GdRh5 (space group P6/mmm)
functional: DFT (r2SCAN)
unscreened plasma frequency: 5.23 eV
rms Fermi velocity ⟨v_F²⟩^(1/2): 3.85 ×10⁵ m/s
ρλ: 7.63 ×10⁻¹⁶ Ω m²
minimum plasma frequency: 4.95 eV
largest principal value of ω_p: 5.73 eV
ρλ along the most favorable axis: 6.22 ×10⁻¹⁶ Ω m²

BiPSe3 (space group R3m), at 3 GPa
functional: rVV10
cell volume per atom: 24 Å3/atom

C18H15N3O4 (space group P-1)
functional: r2SCAN+rVV10
cell volume per atom: 9 Å3/atom

CaLa2Ru (space group C2/m)
functional: DFT (r2SCAN)
spectral reflectance R(λ) at 450 nm: 52 %
spectral reflectance R(λ) at 550 nm: 52 %
spectral reflectance R(λ) at 633 nm: 52 %
spectral reflectance R(λ) at 650 nm: 52 %

SmMoO4F (space group P21/c)
functional: DFT (r2SCAN)
splitting of the top two valence bands: 0.00 eV

Sr2Mg15In2 (space group R-3m)
functional: DFT (r2SCAN)
colour parameter L*: 92
CIELAB a*: 0.00
CIE b*: 0.00
C* value in CIELAB color space: 0.00

KIn2F7 (space group Cmmm)
functional: DFT-PBEsol
lowest zone-center optical phonon frequency (negative if imaginary): 49.07 cm⁻¹
mean electronic dielectric constant ε_∞: 2.355
isotropically averaged refractive index n(λ → ∞): 1.535

Cd6BeNiCr16S32(201) (space group Cm)
functional: DFT (r2SCAN)
remark: may be polar
γ_surf: 1.0 J/m2

ML InSe/Re(0001)
functional: r2SCAN+rVV10 with HSE06 band edges
remark: the sheet didn't stay whole; this method failed a lab check: a barrier's change between two contacts, against spectra
electron injection barrier: 0.738 eV
hole injection barrier: 1.674 eV

Zn2Zr3O8 (space group P6_3mc)
functional: DFT (r2SCAN)
modulus of rigidity (G): 34 GPa
Young modulus: 95 GPa

antiperovskite K3OBr
functional: r2SCAN+rVV10 and r2SCAN
electron–LO-phonon coupling constant α_e: 4.00
polaronic binding energy of a conduction electron: 114 meV
electron effective mass including polaronic renormalisation: 0.97 mₑ
Fröhlich electron-phonon coupling parameter for holes: 8.94
average LO phonon energy: 27 meV

CuInUSe3 (space group Cmcm)
functional: r2SCAN+rVV10
unsigned on-site spin magnetic moment (U, w/ SOC): 1.87 Bohr magnetons